First-principles data

RbGeH2 in C2 was studied in HSE06, where its lowest optical phonon at the zone centre (negative if imaginary) equals 49.28 cm⁻¹.
Within HSE06, Pt5Ag in P4/mmm is found to have a lowest optical phonon at the zone centre (negative if imaginary) of 39.88 cm⁻¹.
Within r²SCAN, Ti2Pd2GeSi in R3m is found to have a lowest optical phonon at the zone centre (negative if imaginary) of 101.9 cm⁻¹, a mean lattice thermal conductivity at 300 K of 23.90 W/(m K), a lattice thermal conductivity across the c axis at 300 K of 24.75 W/(m K), a lattice thermal conductivity along the c axis at 300 K of 22.20 W/(m K) and a mean lattice thermal conductivity at 300 K with a single isotope of each element of 25.49 W/(m K).
Au3Zn in Pm-3m was studied in MACE-MPA-0 (machine-learned potential), where its lowest optical phonon at the zone centre (negative if imaginary) equals 58.12 cm⁻¹.
Within PBEsol, K2RuClBr5 in I4mm is found to have a lowest optical phonon at the zone centre (negative if imaginary) of -25.45 cm⁻¹.
RbLiZnS2 in I-4m2 was studied in PBEsol, where its lowest optical phonon at the zone centre (negative if imaginary) equals 69.25 cm⁻¹.
Within rVV10, Nb4Si3GeS4 in I-42m is found to have a lowest optical phonon at the zone centre (negative if imaginary) of 101.2 cm⁻¹.
Within r²SCAN, Ag2GeSiS4 in Fmm2 is found to have a lowest optical phonon at the zone centre (negative if imaginary) of 29.50 cm⁻¹, a mean electronic relative permittivity of 7.364 and a long-wavelength refractive index (mean over directions) of 2.714.
Ba4CuZn in P4/mmm was studied in HSE06, where its lowest optical phonon at the zone centre (negative if imaginary) equals 21.66 cm⁻¹.
Within PET-MAD-S 1.6 (machine-learned potential), TiMo2Si2C5 in P3m1 is found to have a lowest optical phonon at the zone centre (negative if imaginary) of 65.12 cm⁻¹.
Te2P2S in R-3m was studied in LDA, where its lowest optical phonon at the zone centre (negative if imaginary) equals 62.80 cm⁻¹.
Within EAM (force field), Heusler TiCo2Al in Fm-3m (+2% uniaxial strain along [110], other dimensions held) is found to have a lowest optical phonon at the zone centre (negative if imaginary) of 156.6 cm⁻¹.
Zr3PdPt2Zn3In3 in Imm2 (at 5 GPa) was studied in r²SCAN, where its lowest optical phonon at the zone centre (negative if imaginary) equals 36.64 cm⁻¹.
ZrTiTe4 in P2/m (+3.6% shear strain between [010] and [100]) was studied in rVV10, where its lowest optical phonon at the zone centre (negative if imaginary) equals 68.14 cm⁻¹.
InAl2GaAsSb3 in Pm was studied in PBEsol, where its lowest optical phonon at the zone centre (negative if imaginary) equals 31.00 cm⁻¹.
Within HSE06, TaNbPd2 in P4/mmm is found to have a lowest optical phonon at the zone centre (negative if imaginary) of 89.53 cm⁻¹.
ScNbO4 in Cmc2_1 (+2.4% biaxial strain in the (001) plane, other dimensions held) was studied in PET-MAD-S 1.6 (machine-learned potential), where its lowest optical phonon at the zone centre (negative if imaginary) equals -33.05 cm⁻¹.
Within MACE-MPA-0 (machine-learned potential), LuOsSi3 in I4mm is found to have a lowest optical phonon at the zone centre (negative if imaginary) of 75.63 cm⁻¹.
Within r²SCAN, BaSr2CaSe4 in P2/m (-2% uniaxial strain along [100]) is found to have a lowest optical phonon at the zone centre (negative if imaginary) of 63.97 cm⁻¹.
Within r²SCAN, Pb4SeS2Te in Pmmm is found to have a lowest optical phonon at the zone centre (negative if imaginary) of -73.55 cm⁻¹.
Ti2N in P-3m1 (on the lattice of Hf2N) was studied in HSE06, where its lowest optical phonon at the zone centre (negative if imaginary) equals 190.2 cm⁻¹.
Ba2AlTaO6 in Fm-3m was studied in SG4, where its lowest optical phonon at the zone centre (negative if imaginary) equals 134.0 cm⁻¹, its mean electronic relative permittivity equals 4.727, its long-wavelength refractive index (mean over directions) equals 2.174 and its birefringence (extraordinary less ordinary index) equals 0.000.
Within r²SCAN, Cu2GeS2Te in Imm2 (-1% uniaxial strain along [010]) is found to have a lowest optical phonon at the zone centre (negative if imaginary) of 67.06 cm⁻¹.
Within r²SCAN, Ga4Te3Se3 in P1 (at 4 GPa) is found to have a lowest optical phonon at the zone centre (negative if imaginary) of 45.76 cm⁻¹, a mean electronic relative permittivity of 8.693 and a long-wavelength refractive index (mean over directions) of 2.948.